First-principles data

Formula, Space group, Case, Theory, Result, experimental value
cubic Br6I2MgTl6, Fm-3m, -, r2SCAN+rVV10, principal EFG component Vzz at the Tl site 11.2 ×10²¹ V/m²; η of the EFG at Tl 0.87; principal EFG component Vzz at the Mg site 0.00 ×10²¹ V/m²; principal EFG component Vzz at the I site 0.00 ×10²¹ V/m²; principal EFG component Vzz at the Br site 4.58 ×10²¹ V/m²; η of the EFG at Br 0.00, -
I-42d AgAlS2(101) on F-43m CdSe(110), -, -, r2SCAN+rVV10 with HSE06 band edges, valence band lineup (AgAlS2 measured from CdSe) -0.511 eV; conduction band lineup (AgAlS2 measured from CdSe) 1.29 eV, -
La2Rh4AuSn3, P-4m2, -, r2SCAN, "Drude plasma frequency 3.41 eV; r.m.s. Fermi speed 4.37 ×10⁵ m/s; figure of merit ρ0λ 19.5 ×10⁻¹⁶ Ω m²; min. plasma freq. 2.31 eV; ωp,max 3.84 eV; resistivity–mean free path product along the best axis 15.5 ×10⁻¹⁶ Ω m²", -
AlAsSb (Sb content 50%)/MgSTe (Te content 25%) heterojunction on a (110) InP substrate, -, -, HSE06 + spin-orbit coupling, valence band lineup (AlAs0.5Sb0.5 measured from MgS0.75Te0.25) 1.551 eV; calculated bandgap of AlAs0.5Sb0.5 1.520 eV; calculated bandgap of MgS0.75Te0.25 3.026 eV, -
monoclinic La5N6Nb, C2/m, -, r2SCAN, 450 nm reflectance 27 %; 550 nm reflectance 24 %; 633 nm reflectance 21 %; 650 nm reflectance 20 %, -
monoclinic O8P2SnSr, C2/c, n-type conduction, r2SCAN + spin-orbit coupling, peak τ-scaled power factor σS²/τ at room temperature 3.3 ×10¹⁰ W/(m K² s); peak τ-scaled power factor σS²/τ at 600 K 8.8 ×10¹⁰ W/(m K² s); peak τ-scaled power factor σS²/τ at 900 K 15 ×10¹⁰ W/(m K² s), -
orthorhombic CaLaZn4, Imm2, -, r2SCAN, real permittivity ε′ at 633 nm -12; ε2 at 633 nm 17, -
PdIn, Pm-3m, -, r2SCAN+rVV10, density ρ 10.69 g/cc; E_hull (compound itself excluded from the hull) -7 meV atom⁻¹; E_coh per atom 4.13 eV/atom; electronic DOS g(EF) 0.31 per eV per atom, -
CuSeO4·H2O, P-1, -, HSE06, ε_inf 2.97; refractive index 1.72; birefringence Δn 0.150; reflectivity below the band gap 0.071; electronic contribution to the polarizability 9.14 Å³ per formula unit, "refractive index 1.708 (at 589 nm, least principal value)"
tetragonal Ga2Pt2Zn, P4/mbm, -, PBEsol, C33 176.2 GPa; C44 66.56 GPa; VRH Poisson's ratio 0.373; polycrystalline longitudinal elastic wave velocity vl 4.146 km s⁻¹; vt (polycrystal) 1.863 km s⁻¹; θD^el 251.3 K, -
tetragonal Al2Ni5Zr, I4/mmm, -, r2SCAN, Im ε_inter at ħω = 0.5 eV 36; Im ε_inter at ħω = 0.75 eV 34; Im ε_inter at ħω = 1 eV 33; Im ε_inter at ħω = 1.25 eV 23; Im ε_inter at ħω = 1.5 eV 28; Im ε_inter at ħω = 2 eV 32, -
Ca6Sn2NSe, Fm-3m, -, r2SCAN+rVV10, principal EFG component Vzz at the Ca site -6.68 ×10²¹ V/m²; η of the EFG at Ca 0.00; absolute value of eQV_zz/h at the calcium nucleus 6.59 MHz; highest NQR transition frequency for Ca 1.41 MHz; principal EFG component Vzz at the Sn site 0.00 ×10²¹ V/m²; principal EFG component Vzz at the N site 0.00 ×10²¹ V/m², -